Simulation summary

Q: What does r²SCAN+U and HSE06 give for La$_2$ScTiO$_6$ (P2$_1$/c, no. 14)?
A: The highest infrared-active longitudinal optical mode frequency is 676 cm^-1.

Task: estimate the r2SCAN result for Na2Ta4O11 (R-3c).
Answer: highest infrared-active longitudinal optical mode frequency 897 cm^-1

Task: estimate the r²SCAN and r²SCAN+rVV10 result for KAg$_2$SbS$_4$ (I$\bar{4}$2m, no. 121) (remark: has imaginary modes).
Answer: highest infrared-active longitudinal optical mode frequency 392 cm^-1

Q: What does PBEsol+U give for ilmenite NiTiO3 (R-3)?
A: The highest infrared-active longitudinal optical mode frequency is 760 cm^-1.

Q: What does r²SCAN and r²SCAN+rVV10 give for BaAu$_2$SiSe$_4$ (I222, no. 23)?
A: The highest infrared-active longitudinal optical mode frequency is 421 cm^-1.

Q: What does r²SCAN+U and HSE06 give for Y$_3$VO$_5$(OH)$_3$ (P2$_1$/m, no. 11)?
A: The highest infrared-active longitudinal optical mode frequency is 3762 cm^-1.

Task: estimate the r2SCAN result for BaCu2S2 (I4/mmm).
Answer: highest infrared-active longitudinal optical mode frequency 232 cm^-1

Task: estimate the r²SCAN+U+rVV10 and PBEsol+U result for W6PCl17 (C2).
Answer: highest infrared-active longitudinal optical mode frequency 401 cm^-1

Q: What does r²SCAN and r²SCAN+rVV10 give for inverse perovskite Ba$_3$SiO?
A: The highest infrared-active longitudinal optical mode frequency is 308 cm^-1.

Q: What does r²SCAN and r²SCAN+rVV10 give for Mg(NH$_3$)$_2$Br$_2$ (Pnma, no. 62)?
A: The highest infrared-active longitudinal optical mode frequency is 3521 cm^-1.

Q: What does r²SCAN and HSE06 give for BaNdCuO$_2$(BO$_3$) (P4bm, no. 100)?
A: The highest infrared-active longitudinal optical mode frequency is 1329 cm^-1.

Task: estimate the r2SCAN result for AuOCl (R$\bar{3}$, no. 148).
Answer: highest infrared-active longitudinal optical mode frequency 641 cm^-1

Q: What does r²SCAN and HSE06 give for EuCuSF (P4/nmm)?
A: The highest infrared-active longitudinal optical mode frequency is 397 cm^-1.

Task: estimate the r²SCAN and r²SCAN+rVV10 result for BaCaZnP$_2$ (Cmc2$_1$, no. 36).
Answer: highest infrared-active longitudinal optical mode frequency 323 cm^-1

Task: estimate the r2SCAN result for K$_2$Se$_2$O$_7$ (C2/c, no. 15).
Answer: highest infrared-active longitudinal optical mode frequency 992 cm^-1

Task: estimate the r²SCAN and HSE06 result for La$_2$MnZrS$_6$ (P2$_1$/c, no. 14).
Answer: highest infrared-active longitudinal optical mode frequency 363 cm^-1